r2SCAN meta-GGA predicts that Cu$_5$Pt$_6$Sc [P2/m] has a density of states at the Fermi energy including spin-orbit interaction of 0.41 per eV per atom and a cohesive energy with SOC of 4.94 eV atom⁻¹. r2SCAN meta-GGA gives Cu$_2$GaPt$_5$Y$_2$ [P4/mbm] a density of states at the Fermi energy including spin-orbit interaction of 0.25 per eV per atom. r2SCAN meta-GGA predicts that PtSnZr [P6$_3$mc] has a density of states at the Fermi energy including spin-orbit interaction of 0.14 per eV per atom. r2SCAN+rVV10 gives CoSTe [P3m1] a density of states at the Fermi energy including spin-orbit interaction of 0.47 per eV per atom. r2SCAN meta-GGA predicts that Ni8Al2Sb [C2/m] has a density of states at the Fermi energy including spin-orbit interaction of 0.80 per eV per atom. r2SCAN+rVV10 predicts that Bi$_2$Ca$_2$In [P6$_3$/mmc] has a density of states at the Fermi energy including spin-orbit interaction of 0.46 per eV per atom. r2SCAN meta-GGA gives BaPtGe2Si [I4mm] a density of states at the Fermi energy including spin-orbit interaction of 0.32 per eV per atom. r2SCAN meta-GGA predicts that Pt2Ge3 [P21/m] has a density of states at the Fermi energy including spin-orbit interaction of 0.34 per eV per atom. r2SCAN meta-GGA gives IrLaRhSi$_2$ [I$\bar{4}$m2] a density of states at the Fermi energy including spin-orbit interaction of 0.37 per eV per atom and a cohesive energy with SOC of 6.09 eV atom⁻¹. r2SCAN meta-GGA predicts that Ag$_2$AuBa$_6$Ir [P2$_1$/c] has a density of states at the Fermi energy including spin-orbit interaction of 0.59 per eV per atom. r2SCAN meta-GGA gives Cu$_2$Pd$_5$SbSr$_2$ [P4/mbm] a density of states at the Fermi energy including spin-orbit interaction of 0.19 per eV per atom. r2SCAN meta-GGA gives Ga$_3$Ir$_2$Sr$_2$ [C2/m] a density of states at the Fermi energy including spin-orbit interaction of 0.45 per eV per atom. r2SCAN meta-GGA predicts that C$_2$InSbZr$_4$ [P$\bar{6}$m2] has a density of states at the Fermi energy including spin-orbit interaction of 0.35 per eV per atom. r2SCAN meta-GGA predicts that CoFeIr$_3$ [R3m] has a density of states at the Fermi energy including spin-orbit interaction of 0.97 per eV per atom and a cohesive energy with SOC of 5.70 eV atom⁻¹. r2SCAN meta-GGA gives AlPt$_7$ [Fm$\bar{3}$m] a density of states at the Fermi energy including spin-orbit interaction of 1.01 per eV per atom and a cohesive energy with SOC of 5.30 eV atom⁻¹. r2SCAN+rVV10 predicts that CaAg2SiTe4 [I222] has a density of states at the Fermi energy including spin-orbit interaction of 0.03 per eV per atom.